DFT results

crystal & space group & functional & remark & result \\
\hline
LuCu$_{2}$O$_{4}$ & No. 88 & r2SCAN+U & - & volume of the conventional unit cell (28 atoms) 295.1 Å³; volume per atom 10.54 Å³ \\
NaZnAsO4 & I-4 & r2SCAN-L & - & volume of the conventional unit cell 207.9 Å³; number of formula units Z 2; volume per atom 14.85 Å³ \\
Pb2SnTiO6 & P4mm & PET-MAD-S 1.6 (machine-learned potential) & - & volume of the conventional unit cell 132.5 Å³; number of formula units Z 1; volume per atom 13.25 Å³ \\
BaCaTi2O6 & Imm2 & SevenNet-0 (machine-learned potential) & - & volume of the conventional unit cell 257.9 Å³; number of atoms in the cell 20 \\
Fe$_{2}$MnAl & No. 99 & r²SCAN & - & volume of the conventional unit cell 51.04 Å³; number of formula units Z 1 \\
Hf2FeCu & P4/mmm & r²SCAN & - & volume of the conventional unit cell (4 atoms) 65.27 Å³ \\
triclinic Be2AlGaSi2N6 & P1, #1 & mBEEF & - & volume of the conventional unit cell 109.0 Å³; number of formula units Z 1 \\
ScInO$_{3}$ & No. 33 & r²SCAN & - & volume of the conventional unit cell 236.3 Å³; number of atoms in the cell 20; volume per atom 11.82 Å³ \\
Na$_{2}$Ni$_{2}$TeO$_{6}$ & No. 62 & r2SCAN+U & - & volume of the conventional unit cell 518.8 Å³; number of atoms in the cell 44 \\
Zn$_{2}$SiO$_{4}$ & No. 121 & LDA & - & volume of the conventional unit cell (14 atoms) 167.0 Å³; volume per atom 11.93 Å³ \\
NaNbO3 & Pm-3m & GGA-PBEsol & - & volume of the conventional unit cell (5 atoms) 61.27 Å³ \\
CsZr$_{28}$Se$_{30}$ & No. 25 & r²SCAN & - & volume of the conventional unit cell (59 atoms) 1258 Å³ \\
Hf$_{2}$GeSi$_{3}$ & No. 5 & GGA-PBEsol & - & volume of the conventional unit cell 193.2 Å³; number of atoms in the cell 12 \\
Zr$_{2}$RuIn & No. 123 & r²SCAN & - & volume of the conventional unit cell 79.83 Å³; number of atoms in the cell 4 \\
nordenskiöldine (CaSn(BO$_{3}$)$_{2}$) & - & r2SCANh & - & volume of the conventional unit cell (hexagonal axes, Z = 3) 328.2 Å³; volume per atom 10.94 Å³ \\
cubic ZrO$_{2}$ & - & SCAN & - & volume of the conventional unit cell (Z = 4) 131.6 Å³; volume per atom 10.97 Å³ \\
Hf$_{4}$AuSiC$_{2}$ & No. 187 & LDA & - & volume of the conventional unit cell 122.1 Å³; number of atoms in the cell 8; volume per atom 15.26 Å³ \\
Cu$_{2}$Ta$_{3}$NbO$_{11}$ & No. 9 & r2SCAN+U & - & volume of the conventional unit cell (68 atoms) 839.1 Å³; volume per atom 12.34 Å³ \\
CdHgBe$_{2}$S$_{4}$ & No. 156 & PBE+rVV10L & - & volume of the conventional unit cell 158.0 Å³; number of formula units Z 1 \\
OI2 & I41/amd & LDA & doubtful & volume of the conventional unit cell 589.3 Å³; number of formula units Z 8; volume per atom 24.55 Å³ \\
In & No. 63 & GGA-PBEsol & - & volume of the conventional unit cell (4 atoms) 103.1 Å³ \\
Mg$_{2}$TeS & No. 122 & r2SCAN+rVV10 & - & volume of the conventional unit cell 438.4 Å³; number of formula units Z 4; volume per atom 27.40 Å³ \\
TiNbNi$_{2}$Zn$_{2}$ & No. 164 & PET-OMat-S (machine-learned potential) & - & volume of the conventional unit cell 82.73 Å³; number of atoms in the cell 6; volume per atom 13.79 Å³ \\
Ge$_{2}$STe & No. 6 & PET-MAD-S 1.6 (machine-learned potential) & - & volume of the conventional unit cell 107.0 Å³; number of atoms in the cell 4; volume per atom 26.75 Å³ \\